Computed values

Zr3Ir2CuZnAl2 (Amm2) was studied in DFT-r2SCAN, where its calculated band gap with spin-orbit coupling equals 0.00 eV.

TaAu (P4/nmm) was studied in DFT-r2SCAN, where its formation energy equals -0.1 eV/atom.

NbMoWPt2Si6 (Cm) was studied in optB88-vdW (remark: doubtful: it includes the strain energy of another functional's geometry), where its energy of mixing from NbMo2Pt2Si6 and NbW2Pt2Si6 in the Cm structure equals 0.310 meV/atom.

LiBC (P63/mmc) was studied in DFT-r2SCAN, where its mean linear thermal expansion (100 K) equals 2.1 ppm/K, its mean linear thermal expansion (200 K) equals 6.7 ppm/K, its mean linear thermal expansion (300 K) equals 9.4 ppm/K, its mean linear thermal expansion (400 K) equals 11.0 ppm/K, its mean linear thermal expansion (500 K) equals 12.0 ppm/K and its mean linear thermal expansion (700 K) equals 13.1 ppm/K.